compound	symmetry	method	photon energy hν at the 1 per micron onset of direct absorption [eV]	computed E_onset − Eg [eV]	photon energy hν at the 10 per micron onset of direct absorption [eV]	α at 589 nm (direct transitions only) [per μm]	theoretical maximum power conversion efficiency of a 0.5 μm thick solar cell from direct absorption [%]
monoclinic Rb2CaPbCl6	#14	r2SCAN+rVV10 shifted to the HSE06 gap	5.49	0.08	5.59	0.00	0.0
Cs3Ce2YS6	C2/m	r2SCAN+rVV10 shifted to the HSE06 gap	2.94	0.15	5.25	0.00	4.6
RbCaPS4	P21/m	r2SCAN+rVV10 shifted to the HSE06 gap	4.20	0.43	4.66	0.00	0.0
tetragonal HfF4	#141	r2SCAN shifted to the HSE06 gap	9.29	0.23	9.87	0.00	0.0
orthorhombic La2ZnO4	#62	r2SCAN shifted to the HSE06 gap	4.56	0.20	5.32	0.00	0.0
monoclinic Bi2GeO5	#15	r2SCAN shifted to the HSE06 gap+SOC	3.48	0.05	3.75	0.00	1.3
orthorhombic CsGaCrF6	#74	r2SCAN+U shifted to the HSE06 gap	3.22	0.47	8.96	0.00	2.3
monoclinic HgHF3	#14	r2SCAN shifted to the HSE06 gap	4.32	0.77	5.41	0.00	0.1
monoclinic Gd2NF3	#12	r2SCAN shifted to the HSE06 gap	4.79	0.63	5.35	0.00	0.0
triclinic Na2Mo4O13	#2	r2SCAN shifted to the HSE06 gap	4.09	0.73	4.27	0.00	0.1
C12H10N4O2	P21/c	r2SCAN+rVV10 shifted to the HSE06 gap	3.96	0.16	4.08	0.00	0.0
orthorhombic AcCmZr2O7	#74	r2SCAN shifted to the HSE06 gap	5.15	0.41	6.11	0.00	0.0